DFT results

monoclinic C6H4LiNO3 in C2/c, no. 15
functional: r2SCAN+rVV10
Li phonon band center: 419 cm-1
C phonon band center: 880 cm-1
O phonon band center: 478 cm-1
N phonon band center: 860 cm-1
H phonon band center: 1671 cm-1

rock-salt MgS in Fm-3m, no. 225
functional: DFT-r2SCAN
Mg phonon band center: 224 cm-1
S phonon band center: 232 cm-1

monoclinic V2Se9 in C2/c, no. 15
functional: r2SCAN+rVV10
V phonon band center: 276 cm-1
Se phonon band center: 145 cm-1

monoclinic Cu2HgSnTe3S in Cm, no. 8
functional: r2SCAN+rVV10
mean vibrational frequency: 127 cm-1
first-moment Debye temperature: 243 K
largest gap in the phonon spectrum: 52 cm-1
ZPE: 23.6 meV/atom
constant-volume specific heat capacity at 298 K: 0.222 kJ/(kg K)

monoclinic Se2S in C2, no. 5
functional: r2SCAN+rVV10
Se phonon band center: 130 cm-1
S phonon band center: 228 cm-1

Cs3W2Cl9 in P63/mmc
functional: r2SCAN+U+rVV10
Cs phonon band center: 57 cm-1
W phonon band center: 124 cm-1
Cl phonon band center: 178 cm-1

orthorhombic CoFeCrO4 in Imma, no. 74
functional: r2SCAN+U
Co phonon band center: 228 cm-1
Fe phonon band center: 267 cm-1
Cr phonon band center: 313 cm-1
O phonon band center: 457 cm-1